Computed values

[DFT (r2SCAN)] CrRu2MgZn (Pmmn), +0.75% biaxial strain in the (100) plane: density of states within about 0.4 eV of the Fermi energy = 0.688 states/eV per atom, E_strained − E_unstrained = 0.986 meV atom⁻¹, mean in-plane normal stress in the tension-positive convention = 1.482 GPa
[DFT-PBEsol] ReB (I41/amd): density of states within about 0.4 eV of the Fermi energy = 0.449 states/eV per atom
[rMS-RPBEl] hexagonal Al3LaPd2 (P6/mmm), aluminum-site indium (In(Al)), x_In = 5.56%: density of states within about 0.4 eV of the Fermi energy = 0.482 states/eV per atom
[DFT-PBEsol] rhombohedral Ba4O12Ru3Ti (R-3m): density of states within about 0.4 eV of the Fermi energy = 0.450 states/eV per atom, spin polarisation near the Fermi level = -14.39 %, maximum local spin moment = 0.762 μB